{"compound": "Ni2CuGa", "space_group": "P4/mmm, tetragonal", "method": "r2SCAN", "absorption cross section per unit volume of a small sphere in water from 400 to 700 nm [μm²/μm³]": 19, "absorption cross section per unit volume of a small sphere in water from 700 to 1350 nm [μm²/μm³]": 4.0}
{"compound": "Ti3AlC2", "space_group": "P63/mmc", "method": "HSE06+SOC", "S_undoped(600 K) with DOS scattering [uV/K]": 12, "S_undoped(900 K) with DOS scattering [uV/K]": 14}
{"compound": "MgPd6Sn", "space_group": "P4/mmm, tetragonal", "method": "r2SCAN", "atomic volume [Å³/atom]": 15.6}
{"compound": "wurtzite BeO", "space_group": "P63mc", "system": "C on O's site", "method": "HSE06", "trap level Et − Ev (1+/0) [eV]": 2.95, "trap depth Ec − Et (1+/0) [eV]": 6.63, "trap level Et − Ev (0/1-) [eV]": 4.24, "trap depth Ec − Et (0/1-) [eV]": 5.34, "trap level Et − Ev (1-/2-) [eV]": 5.01, "trap depth Ec − Et (1-/2-) [eV]": 4.56}